First-principles data

Hf₈Fe₃Ni (P422, no. 89) was studied in mBEEF, where its unit cell volume equals 208.7 Å³ and its number of formula units Z equals 1.